- V2Rh (space group C2/m): DFT (r2SCAN) N_3d(EF) of V in states/(eV·V atom) 0.81, N_4d(EF) of Rh in states/(eV·Rh atom) 0.58
- La5RuIn (space group P4/mmm): DFT (r2SCAN) N_5d(EF) of La in states/(eV·La atom) 1.02, N_4f(EF) of La in states/(eV·La atom) 0.12, N_4d(EF) of Ru in states/(eV·Ru atom) 0.39, N_5s(EF) of In in states/(eV·In atom) 0.007, N_5p(EF) of In in states/(eV·In atom) 0.26
- Fe3Ir4Al8 (space group Pm-3m): DFT (r2SCAN) N_3d(EF) of Fe in states/(eV·Fe atom) 0.93, N_5d(EF) of Ir in states/(eV·Ir atom) 0.17, N_3p(EF) of Al in states/(eV·Al atom) 0.14
- Ba2Ag2Br (space group R-3m): r2SCAN+rVV10 N_5d(EF) of Ba in states/(eV·Ba atom) 1.08, N_4d(EF) of Ag in states/(eV·Ag atom) 0.037, N_4p(EF) of Br in states/(eV·Br atom) 0.087
- Sc2Zn3Ga4 (space group Cmce): DFT (r2SCAN) N_3d(EF) of Sc in states/(eV·Sc atom) 0.77, N_3d(EF) of Zn in states/(eV·Zn atom) 0.015, N_4s(EF) of Ga in states/(eV·Ga atom) 0.046, N_4p(EF) of Ga in states/(eV·Ga atom) 0.26
- U2Fe12P7 (space group P-6): DFT (r2SCAN) N_6d(EF) of U in states/(eV·U atom) 0.093, N_5f(EF) of U in states/(eV·U atom) 1.04, N_3d(EF) of Fe in states/(eV·Fe atom) 0.34, N_3p(EF) of P in states/(eV·P atom) 0.031
- BaIn7 (space group P4/mmm): DFT (r2SCAN) N_5d(EF) of Ba in states/(eV·Ba atom) 0.25, N_5s(EF) of In in states/(eV·In atom) 0.075, N_5p(EF) of In in states/(eV·In atom) 0.24
- Pd5Pt4Ag (space group P4/mmm): DFT (r2SCAN) N_4d(EF) of Pd in states/(eV·Pd atom) 1.27, N_5d(EF) of Pt in states/(eV·Pt atom) 1.54, N_4d(EF) of Ag in states/(eV·Ag atom) 0.088
- ScHf3Pd4 (space group Pm): DFT (r2SCAN) N_3d(EF) of Sc in states/(eV·Sc atom) 0.91, N_5d(EF) of Hf in states/(eV·Hf atom) 1.08, N_4d(EF) of Pd in states/(eV·Pd atom) 0.13
- SrPtSi3 (space group I4mm): DFT (r2SCAN) N_4d(EF) of Sr in states/(eV·Sr atom) 0.17, N_5d(EF) of Pt in states/(eV·Pt atom) 0.19, N_3p(EF) of Si in states/(eV·Si atom) 0.28
- Ca5PdPt4 (space group P4/mmm): DFT (r2SCAN) N_3d(EF) of Ca in states/(eV·Ca atom) 0.12, N_4d(EF) of Pd in states/(eV·Pd atom) 0.12, N_5d(EF) of Pt in states/(eV·Pt atom) 0.11
- Zr3TaSi2 (space group Fmm2): DFT (r2SCAN) N_4d(EF) of Zr in states/(eV·Zr atom) 0.52, N_5d(EF) of Ta in states/(eV·Ta atom) 0.51, N_3p(EF) of Si in states/(eV·Si atom) 0.061
- Sc3CuAu2 (space group P4/mmm): DFT (r2SCAN) N_3d(EF) of Sc in states/(eV·Sc atom) 0.74, N_3d(EF) of Cu in states/(eV·Cu atom) 0.10, N_5d(EF) of Au in states/(eV·Au atom) 0.089
- La3Fe8B6 (space group Fmmm): DFT (r2SCAN) N_5d(EF) of La in states/(eV·La atom) 0.37, N_4f(EF) of La in states/(eV·La atom) 0.045, N_3d(EF) of Fe in states/(eV·Fe atom) 0.37, N_2p(EF) of B in states/(eV·B atom) 0.088
- Pd2Pt3Ga (space group C2/m): DFT (r2SCAN) N_4d(EF) of Pd in states/(eV·Pd atom) 1.16, N_5d(EF) of Pt in states/(eV·Pt atom) 1.00, N_4s(EF) of Ga in states/(eV·Ga atom) 0.087, N_4p(EF) of Ga in states/(eV·Ga atom) 0.13
- ZrNbSi (space group P4/nmm): DFT (r2SCAN) N_4d(EF) of Zr in states/(eV·Zr atom) 0.55, N_4d(EF) of Nb in states/(eV·Nb atom) 0.52, N_3p(EF) of Si in states/(eV·Si atom) 0.095
- Zr5Ru6Al (space group Immm): DFT (r2SCAN) N_4d(EF) of Zr in states/(eV·Zr atom) 0.17, N_4d(EF) of Ru in states/(eV·Ru atom) 0.15, N_3p(EF) of Al in states/(eV·Al atom) 0.17
- GdPt2Si2 (space group P4/nmm): DFT (r2SCAN) N_5d(EF) of Gd in states/(eV·Gd atom) 0.61, N_4f(EF) of Gd in states/(eV·Gd atom) 0.046, N_5d(EF) of Pt in states/(eV·Pt atom) 0.32, N_3p(EF) of Si in states/(eV·Si atom) 0.32
- Ti3ZnN (space group Pm-3m): DFT (r2SCAN) N_3d(EF) of Ti in states/(eV·Ti atom) 0.97, N_3d(EF) of Zn in states/(eV·Zn atom) 0.016, N_2p(EF) of N in states/(eV·N atom) 0.026
- Sc6Au5In (space group Immm): DFT (r2SCAN) N_3d(EF) of Sc in states/(eV·Sc atom) 0.77, N_5d(EF) of Au in states/(eV·Au atom) 0.091, N_5s(EF) of In in states/(eV·In atom) 0.033, N_5p(EF) of In in states/(eV·In atom) 0.37
- Ca2Pd3Au9 (space group C222): DFT (r2SCAN) N_3d(EF) of Ca in states/(eV·Ca atom) 0.11, N_4d(EF) of Pd in states/(eV·Pd atom) 0.23, N_5d(EF) of Au in states/(eV·Au atom) 0.055
- Gd3Os4Ge13 (space group Pm-3n): DFT (r2SCAN) N_5d(EF) of Gd in states/(eV·Gd atom) 0.30, N_4f(EF) of Gd in states/(eV·Gd atom) 0.059, N_5d(EF) of Os in states/(eV·Os atom) 0.50, N_4s(EF) of Ge in states/(eV·Ge atom) 0.029, N_4p(EF) of Ge in states/(eV·Ge atom) 0.26
- Y2Ir2Sn (space group Immm): DFT (r2SCAN) N_4d(EF) of Y in states/(eV·Y atom) 0.42, N_5d(EF) of Ir in states/(eV·Ir atom) 0.59, N_5s(EF) of Sn in states/(eV·Sn atom) 0.036, N_5p(EF) of Sn in states/(eV·Sn atom) 0.56
- CoIr (space group I41/amd): DFT (r2SCAN) N_3d(EF) of Co in states/(eV·Co atom) 1.05, N_5d(EF) of Ir in states/(eV·Ir atom) 0.74